First-principles data

Compound & Space group & Method & Result \\
\hline
Li$_{2}$Ag$_{3}$F$_{6}$ & C2/m & SevenNet-0 (machine-learned potential) & unit-cell volume (Z = 2) 285.4 Å³ \\
Mg2CdZnSe4 & I-42m & PET-OMAD-S+D3(BJ) (machine-learned potential) & conventional cell volume 396.6 Å³; number of formula units Z 2 \\
YbGd2In3 & P-3m1 & GGA-PBEsol & unit-cell volume (Z = 1) 156.5 Å³; volume per atom 26.08 Å³ \\
Eu$_{3}$S$_{4}$ (europium(II,III) sulfide) & I$\bar{4}$3d & PBE0 & volume of the unit cell (28 atoms) 628.3 Å³ \\
Tl$_{3}$AsS$_{4}$ & Pnma & GGA-PBE & unit-cell volume 969.6 Å³; number of atoms in the cell 32 \\
Ga$_{2}$AsSb & P$\bar{4}$m2 & PET-OMat-S (machine-learned potential) & volume of the unit cell 214.7 Å³; number of atoms in the cell 8 \\
PaF$_{4}$ (protactinium tetrafluoride) & P$\bar{4}$2$_{1}$c & r²SCAN & cell volume (10 atoms) 137.9 Å³ \\
alpha-germanium selenide & Pnma & r²SCAN & cell volume 198.6 Å³; number of atoms in the cell 8; volume per atom 24.82 Å³ \\
Ba$_{8}$AgAu$_{2}$P & P2/m & r²SCAN & unit cell volume (12 atoms) 589.3 Å³; volume per atom 49.11 Å³ \\
TlAl$_{16}$Sb$_{15}$O$_{48}$ & R3 & optB86b-vdW & unit cell volume (hexagonal axes, Z = 3) 3374 Å³; volume per atom 14.06 Å³ \\
ScInMnMoO$_{6}$ & R3 & r²SCAN & unit-cell volume (hexagonal axes) 355.7 Å³; number of formula units Z 3 \\
KEuSiS$_{4}$ & P2$_{1}$ & GGA-PBE & cell volume 372.4 Å³; number of formula units Z 2; volume per atom 26.60 Å³ \\
orthorhombic iron diselenide & - & PW91 & volume of the conventional unit cell (6 atoms) 100.5 Å³ \\
Sr$_{2}$PtP & Amm2 & r²SCAN & unit cell volume 210.9 Å³; number of formula units Z 2; volume per atom 26.37 Å³ \\
CdIn$_{2}$SiN$_{4}$ & I$\bar{4}$2m & DFT-LDA & cell volume 212.6 Å³; number of atoms in the cell 16 \\
Al$_{5}$PAs$_{3}$Sb & Imm2 & SCAN+rVV10 & conventional cell volume 468.0 Å³; number of atoms in the cell 20 \\
YSc$_{2}$Te$_{4}$ & C2/m & GGA-PBEsol & cell volume (14 atoms) 412.3 Å³ \\
CdInAlTe$_{4}$ & I$\bar{4}$ & HSE & unit cell volume (14 atoms) 480.9 Å³ \\
Cu2ThTi2O7 & Pnnm & HSE & unit-cell volume 599.0 Å³; number of atoms in the cell 48 \\
LiBeAs & P6$_{3}$mc & r²SCAN & unit cell volume (6 atoms) 80.33 Å³; volume per atom 13.39 Å³ \\
WNi$_{3}$ & P6$_{3}$/mmc & MEAM (force field) & unit cell volume (8 atoms) 94.16 Å³ \\
ScSbSe2Te & P2/m & PBE+D3(BJ) & conventional cell volume (Z = 2) 266.8 Å³ \\
Ir$_{2}$Zn$_{3}$ & P$\bar{3}$m1 & GGA-PBEsol & volume of the conventional unit cell (Z = 1) 77.16 Å³; volume per atom 15.43 Å³ \\
Zr2TiSi2 & P4/mbm & PET-OMAD-S (machine-learned potential) & volume of the conventional unit cell (Z = 2) 172.3 Å³ \\